DFT results

orthorhombic MoRuCN in Amm2, no. 38 by PET-OMat-S (machine-learned potential) → lowest q = 0 optical phonon frequency ν_opt (minus sign if imaginary) -62.54 cm-1
orthorhombic PdCs2Br2Cl2 in Cmmm, no. 65 by r²SCAN+rVV10 → cesium 5p occupation number per atom 6.0, Cs 5p-band center vs. VBM (occupied states) -6.81 eV, palladium 4d occupation number per atom 8.8, Pd 4d-band center vs. VBM (occupied states) -1.41 eV, bromine 4p occupation number per atom 5.5, Br 4p-band center vs. VBM (occupied states) -1.62 eV
orthorhombic Al2Ga3CuO8 in Imm2, no. 44, S replacing O (next to 2 Al and 2 Ga), 1 in every 16 substituted by HSE06 hybrid DFT → energy of substitution 3.64 eV
V2Se in P4/nmm, on the lattice of Ta2Se by HSE06+D3(BJ) → lowest q = 0 optical phonon frequency ν_opt (minus sign if imaginary) -233.0 cm-1
La2AgCu3 in Pmm2 by HSE06 hybrid DFT → computed energy gap 0.00 eV
monoclinic Tl3Cs2Br5 in C2/m, no. 12 by r²SCAN+rVV10 → nearest-neighbour bond length d(Tl–Br) 3.20 Å, nearest-neighbour bond length d(Cs–Br) 3.62 Å
orthorhombic MnNa2Cl4 in Pbam, no. 55 by r²SCAN+U → enthalpy of formation -1.89 eV per atom
rhombohedral InBiCa2O6 in R3, no. 146 by r2SCAN meta-GGA → enthalpy of formation -2.15 eV per atom
LaNiO2 in P4/mmm by PBEsol+DMFT → maximum PM-phase persistent d-shell moment 0.811 μ_B, largest instantaneous d-electron local moment 1.082 μ_B
trigonal Al2GaScN4 in P3m1, no. 156, ε_[0001] = -0.5%, uniaxial by HSE06 hybrid DFT → computed energy gap 4.17 eV
Ta2TeO8 in C2/m by r2SCAN meta-GGA → hole effective mass at 2 degrees from the crystallographic a direction 2.2 m0, b-axis hole mass mh,b 5.3 m0, mh* (2° from c*) 31 m0
orthorhombic InAsSe in Pnma, no. 62 by r²SCAN+rVV10 → r2SCAN-BTE phonon thermal conductivity at 300 K, maximised over all directions 10.81 W/(m K)